Calculations on Mg4Pt5Al in P4/mmm with DFT-r2SCAN yield a resistivity times mean free path along worst axis of 15.0 ×10⁻¹⁶ Ω m².

With DFT-HSE06, we obtain for K2IrBr2F4 in C2/m a calculated band gap of 1.81 eV.

With DFT-r2SCAN, we obtain for LaFe2As2 in I4/mmm a volume of 18.9 Å³ per atom.

Calculations on Ba2MnNpS6 in C2/m with DFT-r2SCAN yield an effective density of valence states at 300 K of 1.5e+19 per cm³, a distance to the next valence band of its spin of 0.07 eV and a distance to the valence top of the other spin of 0.24 eV.

With r2SCAN+rVV10 with HSE06 band edges, we obtain for a BaSrTi2O6(100) [perovskite (110)]/ScPdSb(110) stack a valence offset (film less substrate) of -3.38 eV and a conduction offset (film less substrate) of -0.48 eV.

With DFT-r2SCAN, we obtain for Y2PtGe6 in Amm2 an electrons per atom (filled shells, Y 4d) of 2.2, a band centre from the Fermi level (filled shells, Y 4d) of -2.81 eV, an electrons per atom (filled shells, Pt 5d) of 8.9, a band centre from the Fermi level (filled shells, Pt 5d) of -4.50 eV, an electrons per atom (filled shells, Ge 4s) of 1.4 and a band centre from the Fermi level (filled shells, Ge 4s) of -8.80 eV.

With DFT-r2SCAN, we obtain for YbAg3Al2 in Cmmm an interband ε2 (0.5 eV) of 136, an interband ε2 (0.75 eV) of 49, an interband ε2 (1 eV) of 32, an interband ε2 (1.25 eV) of 21, an interband ε2 (1.5 eV) of 12 and an interband ε2 (2 eV) of 11.

With DFT-r2SCAN, we obtain for Zr2Cu2Si3 in Cmcm a unscreened plasma energy of free electrons of 2.71 eV, a least unscreened plasma energy over polarisations of 2.29 eV, a lowest plasmon of 17.75 eV, a sunlight absorbed by an opaque piece of 45 %, a daylight through a 10 nm film of 19 % and a width of hyperbolic range of 0.00 eV.

With DFT-r2SCAN, we obtain for ZrTi2Te in Cmcm a resistivity times mean free path along worst axis of 30.5 ×10⁻¹⁶ Ω m².

Calculations on LiNpBe2H8 in P-3m1 with DFT-HSE06 yield a calculated band gap of 2.53 eV.

With r2SCAN+rVV10 with HSE06 band edges, we obtain for a BP(110)/PtP2(110) stack a valence offset (film less substrate) of -0.04 eV and a conduction offset (film less substrate) of 0.15 eV.

With DFT-HSE06, we obtain for (NH4)2SnCl6 in Fm-3m a calculated least direct gap of 3.87 eV, a calculated band gap with spin-orbit coupling of 3.85 eV and a calculated least direct gap with spin-orbit coupling of 3.85 eV.